DFT results

FeCoB2 (space group Pmn21) by r²SCAN => elastic constant (C44) 128 GPa, elastic constant (C55) 205 GPa, elastic constant (C66) 181 GPa
Nb6VRu5 (space group Cmmm) by r²SCAN => field gradient Vzz (V) -0.84 ×10²¹ V/m², field gradient's asymmetry (V) 0.23, quadrupole coupling size (V) 1.05 MHz, highest NQR line (V) 0.224 MHz
Ta3CrGa2C2 (space group P3m1) by r²SCAN => magnetic moment 0.00 μB per atom
Rb2YBiSe4 (space group P2/m) by r2SCAN+rVV10 => gap slope with pressure 36.2 meV/GPa, theoretical gap slope with log volume -1.44 eV, theoretical least direct gap slope with log volume -1.72 eV, hydrostatic bulk modulus 39.8 GPa
ZrRhIr2 (space group P4/mmm) by r²SCAN => permittivity at 633 nm (ε1) -1.3, permittivity at 633 nm (ε2) 21
RbGaSn (space group P6_3/mmc) by r2SCAN+rVV10 => density 4.40 g/cm³, energy above competing phases 23 meV/atom, cohesive energy 2.71 eV/atom
Ti3Mn4Al (space group P4/mmm) by r²SCAN => magnetic moment 0.00 μB per atom
tetragonal Ta (space group P4_2/mnm), (100) surface, terminated by Ta over 2 Ta by r²SCAN => work function 3.92 eV; vs measured: Ta (bcc, Im-3m): work function 4.15 eV ((100) face, mean of published values)